Simulation summary

La2Fe2O7 (Fd-3m); r2SCAN+U; unit-cell volume (88 atoms) 1121 Å³; volume per atom 12.74 Å³
Sr5Nb8O24 (Pm-3m); r²SCAN; unit-cell volume 503.2 Å³; number of atoms in the cell 37
NaRuFeP2 (I-4m2); WC; unit-cell volume (Z = 2) 144.9 Å³; volume per atom 14.49 Å³
SrCa2Zn5Ga4 (C2); HSE06; unit-cell volume (Z = 2) 480.3 Å³